Calculated properties

* CdFeC2O6 (space group R-3): HSE (remark: another spin order may be lower) total magnetic moment 4.0 μB per formula unit
* V2NbS6 (space group R-3): DFT-LDA (remark: another spin order may be lower) total magnetic moment 0.97 μB per formula unit